Formula, Symmetry, Case, Theory, Remark, Result, experiment
intermetallic Pd7Cd, Fm-3m, -, OFR2, -, average volume per atom 15.1 A^3/atom, -
intermetallic Rh4PtAl5, P4/mmm, -, HSEsol, -, average DOS within approximately ±0.2 eV of the Fermi level 0.204 states/eV per atom, -
WCsNSe2, Pbcm, Va_Se, the study of a defect in HSE06 (with r2SCAN+rVV10's lattice and size correction), -, EC − ED (HSE06) 0.44 eV; ΔE between deepest V_anion level and nearest band edge (HSE06) 0.44 eV, -
NbInTlCsTe4, I222, -, AM05, -, me* 0.84 m_0, -
cesium zinc sulfide (Cs6ZnS4), P6_3mc, -, r2SCAN+rVV10, -, me* 0.51 m_0, -
scandium zirconium nitride (Sc20Zr7N26), R3m, "wavelength: 555, thickness: 200", DFT-PBEsol, -, difference in reflectivity between polarization directions at a wavelength of 555 nm 0 points, -
titanium nickel phosphide (TiNi4P2), P4_2/mnm, -, "r2SCAN, harmonic", -, "ω_max (r2SCAN) 438 cm-1; lowest r2SCAN phonon frequency at zone-boundary points q = G/2 (negative if imaginary) 78 cm-1; upper-to-lower edge frequency ratio of the lowest phonon band gap (r2SCAN, 1 if no gap) 1.14; harmonic ρc_v(298 K) from r2SCAN 3.174 MJ/(m³·K)", -
thallium lithium iridium chloride (TlLiIrCl6), P312, -, DFT-PBEsol, doubtful, average DOS within approximately ±0.2 eV of the Fermi level 0.619 states/eV per atom, -
Ca2Ge3O8, C2/m, -, DFT-r2SCAN, -, static dielectric constant 10.2, -
SrVO6P, P2_1/c, -, GW (G₀W₀@r2SCAN), -, calculated E_gap 5.08 eV, -
Sc4CdC2S, P-6m2, -, DFT-r2SCAN, -, average DOS within approximately ±0.2 eV of the Fermi level 0.517 states/eV per atom, -
Co2MnSi, P4/mmm, -, DFT-r2SCAN, -, compression modulus 232 GPa, -
intermetallic NiCuSn2, P2_1/m, -, DFT-r2SCAN, -, Sn 5p PDOS per atom integrated over occupied states 2.7; occupied Sn 5p band center relative to the Fermi level -3.74 eV, -
Co4Mn2SiGe, P4/mmm, -, WC, -, magnetization M 1.25 μ_B/atom, -
tetragonal YSi2(001)/Mo(100) interface, -, -, r2SCAN+rVV10, -, work per unit area to separate the interface into two free surfaces 4.47 J/m^2; shortest nearest-neighbor distance across the interface 2.44 Å; interfacial contact potential 0.53 eV, -
cubic BaSi2, -, +1.2% biaxial strain in the (001) plane, DFT-r2SCAN, doubtful: the gap is so narrow that the bands may be crossed or inverted, calculated E_gap 0.14 eV, "unstrained BaSi2 (orthorhombic, BaSi2 type, Pnma): band gap 1.3 eV (300 K, indirect; one of two listed values)"